Q: What does r²SCAN give for Mn2AlB2 MAB phase (Cmmm) (remark: other calculations of this phase find no net moment)?
A: The total spin moment is 0.93 μB per formula unit.

Q: What does r²SCAN+rVV10 give for Al3BO6 (Pnma)?
A: The total spin moment is 0.00 μB per formula unit.

Task: estimate the r²SCAN+U result for LiCo(CO3)2 (R-3).
Answer: total spin moment 0.00 μB per formula unit

Q: What does HSE give for In2VFCl4 (P4/mmm) (remark: another spin order may be lower)?
A: The total spin moment is 2.0 μB per formula unit.